{"compound": "Co₃Al₂Si₃O₁₂", "space_group": "Ia3̄d", "method": "r2SCAN+U", "E_hull [meV per atom]": 13, "ρ [g/cm³]": 4.48}
{"compound": "Ag₅AsSe₄", "space_group": "P1", "method": "r2SCAN+rVV10", "E_hull [meV per atom]": 28, "atomization energy per atom [eV atom⁻¹]": 3.08, "ρ [g/cm³]": 6.95}
{"compound": "BaCa₂CdCl₈", "space_group": "P2/m", "method": "r2SCAN+rVV10", "E_hull [meV per atom]": 67, "atomization energy per atom [eV atom⁻¹]": 3.99, "ρ [g/cm³]": 2.96}
{"compound": "TlCrO4", "space_group": "Pnma", "method": "DFT (r2SCAN)", "E_hull [meV per atom]": 0.0, "atomization energy per atom [eV atom⁻¹]": 4.34, "ρ [g/cm³]": 5.76, "formation energy with SOC [eV atom⁻¹]": -1.487}